{"formula": "Sc2AsTe", "sg": "R-3m", "xc": "hybrid DFT (HSE06)", "cell volume V (hexagonal axes) [Å³]": 272.4, "number of formula units Z": 3}
{"formula": "LuAuGe", "sg": "P63mc", "xc": "DFT (r2SCAN)", "cell volume V (Z = 2) [Å³]": 119.6}
{"formula": "NbSe", "sg": "Pnma", "xc": "r²SCAN+rVV10", "cell volume V [Å³]": 147.4, "number of formula units Z": 4}
{"formula": "PtCu5", "sg": "P4/mmm", "xc": "hybrid DFT (HSE06)", "cell volume V [Å³]": 75.32, "number of atoms in the cell": 6}
{"formula": "TaTiN2", "sg": "P-6", "xc": "PET-OMAD-S (machine-learned potential)", "cell volume V (Z = 3) [Å³]": 129.7}
{"formula": "MgCdHg2Se4", "sg": "P-1", "xc": "DFT (r2SCAN)", "cell volume V [Å³]": 429.9, "number of formula units Z": 2}
{"formula": "Hf4Mn", "sg": "I4/m", "xc": "hybrid DFT (HSE06)", "cell volume V (Z = 2) [Å³]": 200.6}
{"formula": "TiPtHg", "sg": "P4/nmm", "xc": "HISS", "cell volume V [Å³]": 105.8, "number of atoms in the cell": 6}
{"formula": "Mg3B2N4", "sg": "P-6", "xc": "DFT (r2SCAN)", "cell volume V [Å³]": 297.5, "number of formula units Z": 3}
{"formula": "ScV6Sn6", "sg": "P6/mmm", "xc": "DFT-PBE", "cell volume V (Z = 1) [Å³]": 239.3, "volume per atom [Å³]": 18.41}
{"formula": "Rb2KBr3", "sg": "P-3m1", "xc": "PET-MAD-S 1.6 (machine-learned potential)", "cell volume V [Å³]": 238.7, "number of formula units Z": 1}
{"formula": "Sn", "sg": "Imma", "xc": "PET-OMAD-S (machine-learned potential)", "cell volume V (4 atoms) [Å³]": 107.1}
{"formula": "AgAl3", "sg": "C2/m", "xc": "DFT-PBEsol", "cell volume V [Å³]": 260.1, "number of atoms in the cell": 16}
{"formula": "C5H3CuIN3S", "sg": "P21/c", "xc": "r²SCAN+rVV10", "cell volume V (56 atoms) [Å³]": 822.6}
{"formula": "CaIn4SnSe8", "sg": "R3m", "xc": "r²SCAN+rVV10", "cell volume V (hexagonal axes) [Å³]": 1186, "number of formula units Z": 3}
{"formula": "Mg2MnO4", "sg": "Cmmm", "xc": "r²SCAN+U", "cell volume V [Å³]": 144.1, "number of atoms in the cell": 14, "volume per atom [Å³]": 10.29}
{"formula": "Pb2Nb2O3(SeO3)4", "sg": "C2/c", "xc": "revPBE+D3", "remark": "D3 may have made this false", "cell volume V (92 atoms) [Å³]": 1457}
{"formula": "Sc2TiB5", "sg": "Cmcm", "xc": "DFT (r2SCAN)", "cell volume V (Z = 4) [Å³]": 325.4}
{"formula": "LaSb2O4Br", "sg": "P4/mmm", "xc": "DFT-PBEsol", "cell volume V (8 atoms) [Å³]": 134.7, "volume per atom [Å³]": 16.84}
{"formula": "Ag2Al5", "sg": "C2/m", "xc": "DFT (LDA)", "cell volume V (14 atoms) [Å³]": 223.9}
{"formula": "PtTi2Se2Te4", "sg": "P-6m2", "xc": "r²SCAN+rVV10", "cell volume V (Z = 1) [Å³]": 240.1}
{"formula": "InGaSbAs", "sg": "Cm", "xc": "PET-MAD-S 1.6 (machine-learned potential)", "cell volume V [Å³]": 688.2, "number of atoms in the cell": 24}
{"formula": "Nb6CrGa2", "sg": "P-62m", "xc": "DFT (r2SCAN)", "cell volume V (9 atoms) [Å³]": 151.4}
{"formula": "SrLa3Mg4", "sg": "P4/mmm", "xc": "hybrid DFT (HSE06)", "cell volume V (Z = 1) [Å³]": 262.3}